DFT results

tetragonal Tl2CdSnTe4 (space group I-42m, no. 121), valence-band holes by r2SCAN + spin-orbit coupling (remark: The undoped crystal's own electrons and holes change the coefficient by 10 μV/K or more up to 10¹⁸ per cm³ at 600 K and up to 10¹⁹ at 900 K, and the second set's often at heavier doping and lower temperature too. Those values, of which some even have their sign reversed, hang on the gap, and on giving electrons and holes the same relaxation time. r2SCAN usually makes a gap too narrow. HSE06 gives these bands a gap of 0.68 eV) -> Seebeck coefficient S at T = 600 K and doping concentration 1e+18 cm⁻³ 324 uV/K, Seebeck coefficient S at T = 600 K and doping concentration 1e+19 cm⁻³ 300 uV/K, Seebeck coefficient S at T = 600 K and doping concentration 1e+20 cm⁻³ 129 uV/K, Seebeck coefficient S at T = 600 K and doping concentration 1e+21 cm⁻³ 60 uV/K
Sr4V2O9 (space group P-3c1), holes by HSE06 + spin-orbit coupling (remark: The holes are so heavy that they may hop rather than move in bands, which the calculation assumes) -> Seebeck coefficient S at T = 600 K and doping concentration 1e+18 cm⁻³ 863 uV/K, Seebeck coefficient S at T = 600 K and doping concentration 1e+19 cm⁻³ 664 uV/K, Seebeck coefficient S at T = 600 K and doping concentration 1e+20 cm⁻³ 466 uV/K, Seebeck coefficient S at T = 600 K and doping concentration 1e+21 cm⁻³ 264 uV/K